Rb2PbNp2Se6 in C2/m | r²SCAN+rVV10 | field gradient Vzz (Rb) -3.75 ×10²¹ V/m² | field gradient's asymmetry (Rb) 0.49 | quadrupole coupling size (Rb) 12.1 MHz | highest NQR line (Rb) 6.30 MHz | field gradient Vzz (Pb) -3.31 ×10²¹ V/m² | field gradient's asymmetry (Pb) 0.19
BaPtGaSn2 in I4mm | r2SCAN | volume 25.2 Å³ per atom
Sr8PtAg2 in C2/m | r2SCAN | mean Bader charge (Sr) 0.94 e | mean Bader charge (Pt) -2.87 e | mean Bader charge (Ag) -2.34 e
Sr2TaN3 in C2/c, at 300 K | r2SCAN | cubic forces at classical thermal displacements percent of harmonic 15 | four phonon percent of heat carrying phonons scattering 9 | tunnelling percent of conductivity 16
MgZn2Te3 in Cc | strained cells' levels (r²SCAN, without spin-orbit coupling) | holes' deformation potential 2.0 eV
Y3GeSe2 in P-3m1 | r2SCAN | volume 24.8 Å³ per atom
NaAgPbF6 in P4_2nm | HSE06 | theoretical least direct gap 2.21 eV | theoretical band gap with spin-orbit coupling 2.00 eV | theoretical least direct gap with spin-orbit coupling 2.16 eV
NiSnO3 in R3c | r²SCAN50 (remark: not the ground state) | volume 10.6 Å³ per atom
Y5Bi3 in P6_3/mcm | r²SCAN+rVV10 | theoretical band gap with spin-orbit coupling 0.00 eV
TaCu2Au3 in P4/mmm | r2SCAN | reflectance (450 nm) 50 % | reflectance (550 nm) 60 % | reflectance (633 nm) 70 % | reflectance (650 nm) 71 %
Sr2(SeO4)F2 in C2/c, at 300 K | r2SCAN | lattice thermal conductivity within one 100 nm grain (a) 1.6 W/(m K) | lattice thermal conductivity within one 100 nm grain (b) 1.8 W/(m K) | lattice thermal conductivity within one 100 nm grain (c) 2.0 W/(m K)
KScRu2O6 in P4/mmm, at 12 GPa | PBEsol | volume 10.7 Å³ per atom
C4H14O8P2Zn in C2/c | r²SCAN+rVV10 | shear modulus 10.0 GPa | Young's modulus 25.9 GPa | Poisson ratio 0.29 | density 1.94 g/cm³ | hydrostatic bulk modulus 16.1 GPa | universal anisotropy index 5.1
MoTe2 on SnS2 | r²SCAN+rVV10 with HSE06 band edges (remark: unreliable, as it has next to no gap) | electron barrier from the lower sheet into the upper 1.16 eV
GaNb4N3 in P6_3/mmc | r2SCAN | density 8.09 g/cm³ | energy above competing phases 170 meV/atom | cohesive energy 6.31 eV/atom | states at Fermi level 0.37 per eV per atom
Ca3MoO6 in R-3 | PBEsol | energy of formation -2.79 eV per atom